| formula | space group | case | method | result |
|---|---|---|---|---|
| TlCuHfSe3 | Cmcm | temperature: 600, bands: hse06, carriers: electrons, doping: 19 | AMSET without the carriers' screening of phonons (r2SCAN's bands fitted to HSE06's, with spin-orbit coupling) | n-type carrier mobility at 600 K computed with AMSET 8 cm2/V·s; AMSET electron mobility along the second-best axis at 600 K 1 cm2/V·s; fraction of electron scattering due to polar phonons in the pure crystal at 600 K 98 %; 1/τ_POP (electrons, pure crystal, 600 K) 362.9 per ps; μn from AMSET at 600 K and 10¹⁹ electrons/cm³ 8 cm2/V·s; AMSET n-type conductivity at 600 K for n = 10¹⁹ cm⁻³ 12 S/cm |
| Mg2CdTeSe2 | Cmc21 | - | AMSET without the carriers' screening of phonons (r2SCAN's bands fitted to HSE06's, with spin-orbit coupling) | n-type carrier mobility at 600 K computed with AMSET 72 cm2/V·s; maximum n-type power factor at 600 K (AMSET) 3.4 μW/(cm K²); n-type Seebeck coefficient S (10¹⁹ cm⁻³, 600 K, AMSET) -185 uV/K; peak n-type ZT at 600 K with an assumed lattice thermal conductivity 0.17; AMSET electron mobility along the second-best axis at 600 K 72 cm2/V·s; 1/τ_POP (electrons, pure crystal, 600 K) 118.4 per ps |